Computed values

Formula & Space group & System & Functional & Remark & Result \\
\hline
FePt5Sb & P4/mmm & - & r²SCAN & - & plasma frequency 2.77 eV; rms Fermi velocity 4.03 ×10⁵ m/s; resistivity times mean free path 28.7 ×10⁻¹⁶ Ω m²; lowest plasma frequency 2.23 eV; highest plasma frequency 3.01 eV; resistivity times mean free path along best axis 23.1 ×10⁻¹⁶ Ω m² \\
AlPd$_2$V & Fm$\bar{3}$m, #225 & - & HSE & not the ground state & formation energy -0.8 eV per atom \\
InIrNSr$_2$ & P4/mmm, #123 & - & r²SCAN & - & formation energy -0.6 eV per atom \\
GaSe & P-6m2 & at 300 K & r2SCAN+rVV10 & - & median free path (heat carriers) 140 nm; median speed (heat carriers) 2.1 km/s; median lifetime (heat carriers) 47 ps \\